Simulation summary

We ran DFT (r2SCAN) on Y4AgZn [P4/mmm] and found that its electron-phonon resistivity at 300 K is 107.8 uOhm cm.

We ran DFT (r2SCAN) on PrZn5 [P6/mmm] and found that its electron-phonon resistivity at 300 K is 30.0 uOhm cm.

We ran DFT (PBEsol) on MoNb2Ti3 [P21/m, monoclinic] and found that its electron-phonon resistivity at 300 K is 65.7 uOhm cm.

When AlZr2O [P63/mmc, hexagonal] is calculated with DFT (r2SCAN), the electron-phonon resistivity at 300 K is 68.5 uOhm cm.